Simulation summary

crystal & space group & case & theory & remark & result \\
\hline
3R-copper(I) aluminate & - & point defect v_Cu & r2SCAN with HSE06 band edges & - & (-1/0) acceptor level above the valence band 0.14 eV; (-1/0) acceptor level below the conduction band 3.34 eV \\
skutterudite Co₂Ge₃S₃ & R-3, #148 & point defect F_S, site 18f at 0.02 0.84 0.83 & r2SCAN with HSE06 band edges & further charges may be stable & (0/+1) donor level above the valence band 0.90 eV; (0/+1) donor level below the conduction band 0.29 eV; (-1/0) acceptor level above the valence band 1.03 eV; (-1/0) acceptor level below the conduction band 0.16 eV \\
HgInAsSe & R3m & Sn on In's site & r2SCAN+rVV10 with HSE06 band edges & Its formation energy is below zero at every Fermi level, so either the crystal takes up this defect in bulk, or a competing phase that would limit it isn't listed & (0/+1) donor level above the valence band 0.20 eV; (0/+1) donor level below the conduction band 0.00 eV \\
InSb₂S₄Cl & C2/m, #12 & point defect F_S, site 4i at 0.29 0 0.65 & r2SCAN+rVV10 with HSE06 band edges & - & (-1/+1) transition level above the valence band 1.91 eV; (-1/+1) transition level below the conduction band 0.29 eV \\
hexagonal lanthanum(III) oxide & - & Ge_La-Ge_La associate & HSE06 & some electrons of Ge_La–Ge_La(-4) may be the host's own; Ge_La–Ge_La(-4) may not be converged; the host may rearrange around Ge_La–Ge_La(-4) & (-4/-2) transition level above the valence band 4.70 eV; (-4/-2) transition level below the conduction band 0.61 eV \\
HgBeSe₂ & I-42d, #122 & point defect Se_Hg & r2SCAN with HSE06 band edges & further charges may be stable & (+1/+2) double donor level above the valence band 0.11 eV; (+1/+2) double donor level below the conduction band 1.75 eV; (0/+1) donor level above the valence band 0.47 eV; (0/+1) donor level below the conduction band 1.39 eV; (-2/0) transition level above the valence band 1.55 eV; (-2/0) transition level below the conduction band 0.30 eV \\
hafnium zirconate (HfZrO₄) & Pc, #7 & La_Hf-Si_Hf associate, an ordered alloy & PBE0 & the host may rearrange around La_Hf–Si_Hf(+1); the host may rearrange around La_Hf–Si_Hf(+2) & (+1/+2) double donor level above the valence band 0.82 eV \\
wollastonite (CaSiO3) & P-1 & interstitial H & DD-RSH-CAM & - & (-1/+1) transition level above the valence band 6.35 eV; (-1/+1) transition level below the conduction band 2.70 eV \\